Simulation summary

Sn2Pb4C3Ge3 (P3m1) by DFT (PBE) => volume of the unit cell (Z = 1) 288.3 Å³
CeCdF6 (P21/m) by r2SCAN+U => volume of the unit cell (16 atoms) 203.7 Å³
ZrV2C2 (Immm) by r2SCAN+SOC => volume of the unit cell 123.2 Å³, number of atoms in the cell 10
Rb3(OH)3·2H2O (Pm) by r2SCAN+rVV10 => volume of the unit cell (Z = 1) 180.9 Å³
Mg2Ni3Sn (P6_3/mmc) by DFT (r2SCAN) => volume of the unit cell 178.2 Å³, number of formula units Z 2, volume per atom 14.85 Å³
In2Ga2PSb3 (P3m1) by DFT (PBEsol) => volume of the unit cell 234.7 Å³, number of formula units Z 1, volume per atom 29.34 Å³
BeZnCd2S4 (P-42m) by PBEsol+D3(BJ) => volume of the unit cell (8 atoms) 158.3 Å³, volume per atom 19.78 Å³
Mg3Zn2CdS3Se3 (P31m) by PET-OMAD-S (machine-learned potential) => volume of the unit cell (12 atoms) 280.7 Å³
Mg2NbN3 (C2/m) by DFT (r2SCAN) => volume of the unit cell 249.8 Å³, number of formula units Z 4
Sc5Ga2Bi2 (Cmce) by r2SCAN+rVV10 => volume of the unit cell 817.9 Å³, number of atoms in the cell 36
AuCuIn2Se4 (I-4) by CAM-B3LYP => volume of the unit cell 423.9 Å³, number of formula units Z 2
NiAl2 (P-62m) by DFT-LDA => volume of the unit cell (9 atoms) 114.9 Å³
NbWCu2Al4 (C2) by DFT (PBEsol) => volume of the unit cell (Z = 6) 693.0 Å³, volume per atom 14.44 Å³
ZrAsSe (P4/nmm) by DFT (r2SCAN) => volume of the unit cell 119.2 Å³, number of atoms in the cell 6
Sr3VSb3 (C2/m) by DFT (r2SCAN) => volume of the unit cell 996.5 Å³, number of atoms in the cell 28
ordered Ba0.5Sr0.5 (Cmmm) by MACE-MPA-0 (machine-learned potential) => volume of the unit cell (4 atoms) 233.3 Å³, volume per atom 58.32 Å³